Calculated properties

1. BaSe(100) [Fm-3m] covered by SnO2(110) [P42/mnm]: r²SCAN+rVV10 with HSE06 band edges valence offset (film less substrate) -2.82 eV, conduction offset (film less substrate) -2.63 eV
2. C2H10Li2N2O8S2 (No. 15), hole transport: r²SCAN+SOC (remark: The holes are so heavy that they may hop rather than move in bands, which the calculation assumes) highest power factor over relaxation time (300 K) 5.3 ×10¹⁰ W/(m K² s), highest power factor over relaxation time (600 K) 6.3 ×10¹⁰ W/(m K² s), highest power factor over relaxation time (900 K) 6.2 ×10¹⁰ W/(m K² s)
3. Sr4BiPO (No. 107): r²SCAN+rVV10 electron density of states mass 0.35 m_e, effective density of conduction states at 300 K 5.2e+18 per cm³, distance to the next conduction band 0.35 eV, hole mass 0.48 m_e, hole density of states mass 2.2 m_e, effective density of valence states at 300 K 8.2e+19 per cm³
4. Sr2Zn2O2TeSe (No. 156): DFT-r2SCAN refractive indices for light polarised (across c) 2.359, refractive indices for light polarised (along c) 2.082